Calculated properties

- tetragonal Ga2Te3 (I41md), T = 600 K: r2SCAN+rVV10 100 × F_cubic/F_harmonic at classical thermal displacements 28, % of heat-carrying phonon scattering from 4ph processes 33, tunnelling contribution as a percentage of thermal conductivity 17
- triclinic AgBiP2S6 (P-1), T = 300 K: r2SCAN+rVV10 100 × F_cubic/F_harmonic at classical thermal displacements 17, % of heat-carrying phonon scattering from 4ph processes 14, tunnelling contribution as a percentage of thermal conductivity 23
- Sc2Se3 (C2/c), at 300 K: r2SCAN 100 × F_cubic/F_harmonic at classical thermal displacements 19, % of heat-carrying phonon scattering from 4ph processes 7, tunnelling contribution as a percentage of thermal conductivity 5
- BaCr2S4 (Pmmn), at 600 K: r2SCAN 100 × F_cubic/F_harmonic at classical thermal displacements 23, % of heat-carrying phonon scattering from 4ph processes 8, tunnelling contribution as a percentage of thermal conductivity 9